NbP (space group I4_1md, no. 109), dilute N_P; r2SCAN (remark: with a chemical potential of -1.6 eV for the replaced atom); enthalpy of solution from the pure element: -0.22 eV
Pt2Sn3 (space group P6_3/mmc, no. 194), dilute limit of Cu doping; r2SCAN (remark: it replaces Pt; with a chemical potential of -1.17 eV for the replaced atom); enthalpy of solution from the pure element: 0.22 eV
hcp Re, dilute limit of Si doping; r2SCAN (remark: it replaces Re); enthalpy of solution from the pure element: -0.09 eV; heat of solution ΔH_sol at the solubility limit: 0.67 eV; volume difference relative to the pure host: -1.7 Å³ per solute atom; vacancy–solute binding energy at the most strongly binding neighbor site: 0.30 eV
Nb3Si2 (space group P4/mbm, no. 127), dilute limit of Sb doping; r2SCAN (remark: it replaces Nb; with a chemical potential of -1.0 eV for the replaced atom); enthalpy of solution from the pure element: 2.05 eV